Computed values

Compound	Symmetry	Method	Remark	Total spin moment [μB per formula unit]
Nd2CuO4 (neodymium copper oxide)	I4/mmm	PBEsol	other calculations of this phase find no net moment	5.60